When monoclinic Li₆Fe₅O₁₂ (C2) is calculated with r2SCAN+U, the energy above the hull (EAH) is 43 meV atom⁻¹ and the mass density is 4.08 g cm⁻³.

Measurements on Mn4Nb2O9 (P-3c1) find a density of 5.19 g/cm³ (298 K, X-ray density). When monoclinic Mn₄Nb₂O₉ (Cc) is calculated with r2SCAN+U, the energy above the hull (EAH) is 19 meV atom⁻¹ and the mass density is 5.21 g cm⁻³.

We ran r2SCAN+rVV10 on monoclinic PdSe₂Cl₆ (C2/c) and found that its energy above the hull (EAH) is 11 meV atom⁻¹, its cohesive energy Ec is 2.50 eV/atom and its mass density is 3.35 g cm⁻³.

When cubic ZnIr₂Se₄ (Fd-3m) is calculated with r²SCAN, the energy above the hull (EAH) is 25 meV atom⁻¹, the cohesive energy Ec is 4.18 eV/atom, the mass density is 8.79 g cm⁻³ and the formation energy with SOC is -0.484 eV/atom.

We ran r2SCAN+rVV10 on tetragonal Na₂BeGeTe₄ (I-4) and found that its energy above the hull (EAH) is 45 meV atom⁻¹, its cohesive energy Ec is 3.08 eV/atom, its mass density is 4.36 g cm⁻³ and its formation energy with SOC is -0.548 eV/atom.

We ran r2SCAN+U on orthorhombic Na₃CoO₄ (Fmm2) and found that its energy above the hull (EAH) is 95 meV atom⁻¹ and its mass density is 3.15 g cm⁻³.

When tetragonal LaCuTa₂O₇Br (P4/mmm) is calculated with r²SCAN, the energy above the hull (EAH) is 44 meV atom⁻¹, the cohesive energy Ec is 6.50 eV/atom, the mass density is 7.08 g cm⁻³ and the formation energy with SOC is -2.749 eV/atom.

When SrIn4S7 (Pmmn) is calculated with r2SCAN+rVV10, the energy above the hull (EAH) is 84 meV atom⁻¹, the cohesive energy Ec is 3.83 eV/atom and the mass density is 4.21 g cm⁻³.

When trigonal Cs₃KNa₂As₂ (P3m1) is calculated with r2SCAN+rVV10, the energy above the hull (EAH) is 12 meV atom⁻¹, the cohesive energy Ec is 1.94 eV/atom and the mass density is 3.51 g cm⁻³.

When orthorhombic Tl₂AgMgBr₅ (Cmc2₁) is calculated with r2SCAN+rVV10, the energy above the hull (EAH) is 35 meV atom⁻¹, the cohesive energy Ec is 2.97 eV/atom, the mass density is 5.96 g cm⁻³ and the formation energy with SOC is -1.028 eV/atom.

Experiment gives (N2H6)Cl2 (Pa-3) a density of 1.4226 g/cm³ (solid, 293 K). We ran r2SCAN+rVV10 on cubic (N₂H₆)Cl₂ (Pa-3) and found that its energy above the hull (EAH) is 116 meV atom⁻¹, its cohesive energy Ec is 3.16 eV/atom and its mass density is 1.46 g cm⁻³.

We ran r²SCAN on triclinic Na₄TeO₅ (P-1) and found that its energy above the hull (EAH) is 0.0 meV atom⁻¹, its cohesive energy Ec is 3.78 eV/atom, its mass density is 4.10 g cm⁻³ and its formation energy with SOC is -1.692 eV/atom.

We ran r2SCAN+U on trigonal Cs₂UF₆ (P-3m1) and found that its energy above the hull (EAH) is 43 meV atom⁻¹ and its mass density is 5.42 g cm⁻³.

We ran r2SCAN+rVV10 on monoclinic Ag₃NpCl₇ (Cm) and found that its energy above the hull (EAH) is 62 meV atom⁻¹, its cohesive energy Ec is 3.45 eV/atom, its mass density is 4.51 g cm⁻³ and its formation energy with SOC is -1.316 eV/atom.

When PbPo (Fm-3m) is measured, the density is 9.6 g/cm³ (halite). When rock-salt PbPo is calculated with r2SCAN+rVV10, the energy above the hull (EAH) is 0.0 meV atom⁻¹, the cohesive energy Ec is 3.11 eV/atom, the mass density is 9.54 g cm⁻³ and the formation energy with SOC is -0.203 eV/atom.

We ran r2SCAN+U on orthorhombic CsSrMoF₆ (Imma) and found that its energy above the hull (EAH) is 33 meV atom⁻¹ and its mass density is 4.23 g cm⁻³.